First-principles data

Formula; Space group; Method; Result
Pb3SnSe4; I4/mmm; TM; "reflectance at 589 nm 54.63 %; refractive index n (λ = 589 nm) 5.553; imaginary part of the refractive index at 589 nm 2.453; refractive index n (λ = 193 nm) 1.286; imaginary part of the refractive index at 193 nm 1.458"
apatite-type Sr5(AsO4)3F; -; r2SCAN; magnetization M 0.00 μ_B/atom
Na2In2Te3Se; C2; r2SCAN+rVV10 shifted to the HSE06 gap; "long-wavelength limit of the optical refractive index n_∞ 2.42; optical dielectric constant 5.85; refractive index n (λ = 589 nm) 2.72; long-wavelength refractive-index anisotropy 0.098; 589 nm birefringence 0.036; optical absorption edge at 1 μm⁻¹ (direct transitions only) 2.27 eV"
C14H18Br4GeN2; C2/m; r2SCAN+rVV10; "electric field gradient V_zz at N -3.08 ×10²¹ V/m²; η_Q(N) 0.17; abs(C_Q) for N 1.52 MHz; highest zero-field quadrupole resonance frequency of the N nuclei 1.21 MHz; electric field gradient V_zz at Ge 2.23 ×10²¹ V/m²; η_Q(Ge) 0.35"